monoclinic copper zinc fluoride CuZn2F8 in #12 by r²SCAN => energy above hull (E_hull) 71 meV atom⁻¹, atomization energy per atom 3.21 eV atom⁻¹, electronic DOS g(E_F) 0.21 per eV per atom, unrenormalised electronic heat capacity coefficient 5.3 mJ/(mol K²), ρ 4.67 g cm⁻³
tetragonal La2Y2CBi2 in #139 by r²SCAN+rVV10 => energy above hull (E_hull) 0.0 meV atom⁻¹, atomization energy per atom 5.23 eV atom⁻¹, electronic DOS g(E_F) 0.76 per eV per atom, unrenormalised electronic heat capacity coefficient 12.60 mJ/(mol K²), ρ 7.41 g cm⁻³, formation energy with SOC -0.935 eV atom⁻¹
rhombohedral intermetallic La3Pt7Au2 in #166 by r²SCAN => energy above hull (E_hull) 31 meV atom⁻¹, atomization energy per atom 5.83 eV atom⁻¹, electronic DOS g(E_F) 0.56 per eV per atom, unrenormalised electronic heat capacity coefficient 16.0 mJ/(mol K²), ρ 15.23 g cm⁻³, formation energy with SOC -0.948 eV atom⁻¹
tetragonal intermetallic CaAu2Ga2 in #139 by r²SCAN => energy above hull (E_hull) 28 meV atom⁻¹, atomization energy per atom 3.50 eV atom⁻¹, electronic DOS g(E_F) 0.44 per eV per atom, unrenormalised electronic heat capacity coefficient 5.20 mJ/(mol K²), ρ 9.30 g cm⁻³, formation energy with SOC -0.598 eV atom⁻¹
triclinic intermetallic Pd8Pt3Au in #2 by r²SCAN => energy above hull (E_hull) 17 meV atom⁻¹, atomization energy per atom 4.47 eV atom⁻¹, electronic DOS g(E_F) 1.30 per eV per atom, unrenormalised electronic heat capacity coefficient 36.8 mJ/(mol K²), ρ 14.84 g cm⁻³, formation energy with SOC -0.034 eV atom⁻¹
ReB2-type MnB2 in P63/mmc by r²SCAN => energy above hull (E_hull) 107 meV atom⁻¹, atomization energy per atom 5.44 eV atom⁻¹, electronic DOS g(E_F) 0.23 per eV per atom, unrenormalised electronic heat capacity coefficient 1.65 mJ/(mol K²), ρ 5.53 g cm⁻³; vs observed: MnB2 (P6/mmm): Sommerfeld coefficient = 4.44 mJ/(mol K²), density = 5.3 g/cm³
Cu8AuZn4 in Pmm2 by r²SCAN => energy above hull (E_hull) 72 meV atom⁻¹, atomization energy per atom 3.14 eV atom⁻¹, electronic DOS g(E_F) 0.27 per eV per atom, unrenormalised electronic heat capacity coefficient 8.3 mJ/(mol K²), ρ 9.60 g cm⁻³, formation energy with SOC -0.033 eV atom⁻¹
LiRh3Si2 in P-3m1 by r²SCAN => energy above hull (E_hull) 0.0 meV atom⁻¹, atomization energy per atom 5.41 eV atom⁻¹, electronic DOS g(E_F) 0.25 per eV per atom, unrenormalised electronic heat capacity coefficient 3.48 mJ/(mol K²), ρ 8.46 g cm⁻³